Calculated properties

Q: What does r2SCAN shifted to the HSE06 gap give for RhIrB2O6 (R-3)?
A: The long-wavelength refractive index is 2.41, the high-frequency dielectric constant is 5.79, the RI at 589 nm is 2.58, the optical birefringence (λ → ∞) is 0.086, the birefringence value (Δn) at λ = 589 nm is 0.093 and the Abbe no. is 8.4.

Q: What does HSE give for melt-quenched amorphous S-As-Si (26 at.% As and 5 at.% Si, balance S) (remark: a learned potential made the glass)?
A: The calculated E_gap (excl. tail states) is 2.963 eV.

Q: What does r²SCAN give for HfTiIr2 (Imma)?
A: The calculated bandgap is 0.00 eV.

Task: estimate the GGA-PBEsol result for Sr3Ga2Cu2O5Se2 (I4/mmm) (-0.5% uniaxial strain along [100]).
Answer: total energy per atom referenced to zero strain 0.122 meV per atom and tension-positive uniaxial stress -0.496 GPa

Task: estimate the r2SCAN+rVV10 with HSE06 band edges result for a S-on-Hg antisite in Hg2MgS3 (Imm2) (under the most favorable growth conditions for the defect) (remark: further charges may be stable).
Answer: ΔE_f(q = +4) with the Fermi energy at the VBM 1.23 eV, ΔE_f(q = +2) with the Fermi energy at the VBM 0.83 eV, ΔE_f(q = +1) with the Fermi energy at the VBM 1.14 eV and ΔE_f(q = 0) with the Fermi energy at the VBM 1.89 eV

Q: What does r²SCAN give for Cd4MgCa (C2/m)?
A: The intensity reflection coefficient at 450 nm is 75 %, the intensity reflection coefficient at 550 nm is 74 %, the intensity reflection coefficient at 633 nm is 73 % and the intensity reflection coefficient at 650 nm is 73 %.

Task: estimate the PBEsol+DMFT result for Co4MnSc (F-43m) (with the lattice vectors of YMnCo4).
Answer: largest lasting magnetic moment of any d shell in the paramagnetic regime 3.794 μ_B and maximum short-time (τ = 0) d-shell moment 3.901 μ_B

Q: What does r2SCAN+rVV10 give for Eu4As2O(103) (I4/mmm) (terminated by a half layer of Eu over As)?
A: The work function Φ is 2.50 eV.